Calculations on NiIn6 (P4/mmm) with r2SCAN yield a mean Bader charge (Ni) of -0.51 e and a mean Bader charge (In) of 0.09 e.